r²SCAN predicts that epsilon-NiIn (space group P6/mmm) has a volume of the conventional unit cell (6 atoms) of 102.1 Å³.
PET-MAD-S 1.6 (machine-learned potential) predicts that ordered Zn₀.₅Cd₀.₅In₂Se₄ (space group C2) has a unit cell volume (28 atoms) of 792.7 Å³ and a volume per atom of 28.31 Å³.
HSE06 predicts that PrKS₂ (space group R3̄m) has a unit cell volume (hexagonal axes, Z = 3) of 335.0 Å³ and a volume per atom of 27.92 Å³.
PBEsol predicts that CSi3 (space group R3m) has a volume of the unit cell (hexagonal axes, 12 atoms) of 170.2 Å³.
MACE-MPA-0 (machine-learned potential) gives Be₄RbP₃ (space group R3̄m) a cell volume V (hexagonal axes, Z = 3) of 386.9 Å³.
r2SCAN+rVV10 predicts that LiYI4 (space group P2/m) has a conventional cell volume of 221.4 Å³ and a number of atoms in the cell of 6.
PBEsol gives Ga₄NP₂As (space group Pmm2) a unit cell volume (8 atoms) of 145.0 Å³.
r2SCAN+rVV10 gives ZrI₂ (space group P1̄) a unit cell volume of 620.5 Å³, a number of atoms in the cell of 18 and a volume per atom of 34.47 Å³.
r2SCAN+U predicts that MoTiLi₂O₆ (space group R3) has a volume of the conventional unit cell (hexagonal axes, Z = 3) of 300.3 Å³.
LDA predicts that BeS (space group P3̄m1) has a unit-cell volume of 60.14 Å³ and a number of atoms in the cell of 4.
LDA predicts that InS (space group R3m) has a unit cell volume (hexagonal axes) of 299.6 Å³ and a number of atoms in the cell of 12.
r²SCAN gives Rb2CaSnO4 (space group P21/m) a volume of the conventional unit cell (16 atoms) of 318.1 Å³.
PBEsol predicts that TaK₂SBr₅ (space group I4mm) has a unit cell volume (Z = 2) of 542.8 Å³.
r²SCAN predicts that Al₂Zn₂Mg₇ (space group C2/m) has a unit cell volume of 432.3 Å³, a number of atoms in the cell of 22 and a volume per atom of 19.65 Å³.
PBEsol gives PbFe (space group P6/mmm) a cell volume V of 114.7 Å³, a number of atoms in the cell of 6 and a volume per atom of 19.12 Å³.
r²SCAN predicts that Ti₂Cr₂AgCuS₈ (space group Imm2) has a unit cell volume (28 atoms) of 513.7 Å³.
r2SCAN+rVV10 gives Pb₄Ca₂BaS₇ (space group C2/m) a unit cell volume of 738.6 Å³ and a number of atoms in the cell of 28.
rVV10 gives W3ZrS6Te2 (space group Imm2) a unit cell volume (24 atoms) of 519.7 Å³.
HSE06 gives InGa4PSb4 (space group R3m) a cell volume (hexagonal axes) of 851.2 Å³, a number of atoms in the cell of 30 and a volume per atom of 28.37 Å³.
BEEF-vdW predicts that Sn₂In₂Mg₄CaSr (space group Amm2) has a volume of the conventional unit cell of 565.4 Å³, a number of formula units Z of 2 and a volume per atom of 28.27 Å³.
r²SCAN gives CaYNi2 (space group P4/mmm) a unit cell volume of 78.26 Å³, a number of atoms in the cell of 4 and a volume per atom of 19.57 Å³.
rev-vdW-DF2 gives zircon-type LuPO₄ a unit cell volume (24 atoms) of 277.9 Å³.
PET-OMat-S (machine-learned potential) gives Ta₂NiO₆ (space group P1̄) a volume of the conventional unit cell (27 atoms) of 348.9 Å³.
r2SCAN+rVV10 gives Hf3AuN (space group Pm-3m) a volume of the conventional unit cell of 83.50 Å³ and a number of formula units Z of 1.